Computed values

Compound, Symmetry, System, measured, Functional, Remark, Result
Sr2Si5N8, Cc, -, -, r2SCAN, -, ρ 3.80 g/cm³; E_compound − E_competing phases 10 meV atom⁻¹; cohesion energy 5.73 eV per atom
C₅H₆AgN₃O₃, P1, -, -, r2SCAN+rVV10, -, hole effective mass at 3 degrees from the crystallographic a direction 2.8 m_e; effective mass of holes at 6° to the b-axis 25 m_e
Sr₂MgZn, R3m, -, -, r2SCAN, -, in-plane ρ_0 × λ (⊥ c) 13.14 10⁻¹⁶ Ω m²; ρ_0 × λ (∥ c) 18.09 10⁻¹⁶ Ω m²
PrCoIn5, P4/mmm, -, -, r2SCAN, -, In 5p electron count per atom (filled states) 1.9; barycentre of the filled part of the In 5p band referenced to the Fermi energy -3.15 eV
(010) HoPt₂Si surface, Pnma, "half a layer of Pt termination above Pt and, on the other side, half a layer of Pt termination above HoSi", -, r2SCAN, -, surface energy averaged over both terminations 1.93 J m⁻²; half the trace of the mean surface stress tensor (tensile positive) -0.1 N/m
Cu₂Ta₃NbSb₆, Fmm2, -, -, r2SCAN, -, atomic volume 20 Å³/atom
MoSeS, P-3m1, hole-type charge carriers, -, HSE06 + SOC, -, max. power factor/τ (T = 300 K) 4.0 ×10¹⁰ W/(m K² s); max. power factor/τ (T = 600 K) 8.8 ×10¹⁰ W/(m K² s); max. power factor/τ (T = 900 K) 14 ×10¹⁰ W/(m K² s)
RbPb₂PuCl₈, P-1, -, -, r2SCAN+U, -, Pu–Cl nearest-neighbor distance 2.72 Å; Pb–Cl nearest-neighbor distance 2.75 Å; Rb–Cl nearest-neighbor distance 3.18 Å
Au(111) grown on Mg₄Nb₂O₉(0001), -, -, -, r2SCAN+rVV10, this method failed a lab check: work of separation, ideal work of separation (W_sep) 0.842 J m⁻²
LiZr₂Cd₅, I4/mmm, -, -, r2SCAN, -, formation energy from the elements -0.2 eV per atom
Nb6Cr7, R-3m, -, -, r2SCAN, -, net spin moment 0.0 Bohr magnetons per atom
Ga₄SbAs₃, P-43m, -, "GaAs0.75Sb0.25 (alloy, F-43m): band gap 1.08 eV (film, 300 K, photoemission)", GW (G₀W₀@r2SCAN), -, calculated band gap 0.9 eV
Na2PaSb2Se6, C2/m, -, -, r2SCAN+rVV10, -, Sb–Se nearest-neighbor distance 2.83 Å; Pa–Se nearest-neighbor distance 2.85 Å; Na–Se nearest-neighbor distance 2.98 Å
Pd7Pt2Bi2, Imm2, -, -, r2SCAN, -, Re(ε) at 633 nm -11; ε_2 at 633 nm 22
LiCuIn₂Se₄, I-4, -, -, r2SCAN+rVV10, -, distance to the convex hull 5 meV atom⁻¹; cohesion energy 3.51 eV per atom; ρ 5.13 g/cm³
Ca₂Rh₅ZnB₂, P4/mbm, -, -, r2SCAN, -, unscreened Drude plasma energy 4.17 eV; smallest principal value of unscreened ħω_p 3.05 eV; lowest plasmon frequency 13.10 eV; −ε_1/ε_2 at 633 nm 0.11; percentage of solar radiation absorbed by an opaque slab 43 %; visible light transmission (VLT) through a 10 nm film 32 %
Hf4Zn2CN, P-3m1, -, -, r2SCAN, -, Hf–N nearest-neighbor distance 2.24 Å; Hf–C nearest-neighbor distance 2.26 Å; Hf–Zn nearest-neighbor distance 2.91 Å
Fe₂Se₃S, Pm, for T = 600 K, -, r2SCAN, -, cutoff frequency for 50% of the phonon heat transport 111 cm^-1; cutoff frequency for 90% of the phonon heat transport 205 cm^-1
CdZn₂O₃, Cc, -, -, r2SCAN, -, slope of E_g(T) at room temperature from lattice expansion alone -0.06 meV/K; lattice expansion contribution to the zero-point renormalization of the band gap -7 meV; band gap shift at room temperature due to zero-point and thermal lattice expansion -22 meV
CaReO₄Cl·2H₂O, Cmcm, -, -, r2SCAN, -, energy separation between the two highest valence bands 0.00 eV
La₆ZnGe, I4/mmm, -, -, r2SCAN, -, unscreened Drude plasma energy 2.52 eV; smallest principal value of unscreened ħω_p 2.04 eV; lowest plasmon frequency 11.15 eV; −ε_1/ε_2 at 633 nm 0.40; percentage of solar radiation absorbed by an opaque slab 32 %; visible light transmission (VLT) through a 10 nm film 20 %
BaBi2O5, Cmcm, -, -, HSE06 + SOC, -, thermoelectric power of the undoped crystal parallel to the a axis at room temperature 79 μV K⁻¹; thermoelectric power of the undoped crystal parallel to the a axis at 600 K 17 μV K⁻¹; thermoelectric power of the undoped crystal parallel to the a axis at 900 K 7 μV K⁻¹; thermoelectric power of the undoped crystal parallel to the b axis at room temperature -83 μV K⁻¹; thermoelectric power of the undoped crystal parallel to the b axis at 600 K -39 μV K⁻¹; thermoelectric power of the undoped crystal parallel to the b axis at 900 K -23 μV K⁻¹
Ba₂In₂Bi₂As, C2/m, -, -, r2SCAN+rVV10, -, unscreened Drude plasma energy 4.45 eV; smallest principal value of unscreened ħω_p 1.04 eV; lowest plasmon frequency 10.39 eV; percentage of solar radiation absorbed by an opaque slab 44 %; visible light transmission (VLT) through a 10 nm film 37 %; width of the photon-energy range with hyperbolic dispersion 1.13 eV
Sc₄Ni₅Al, P4/mmm, -, -, r2SCAN, -, ρ × λ (worst axis) 17.1 ×10⁻¹⁶ Ω m²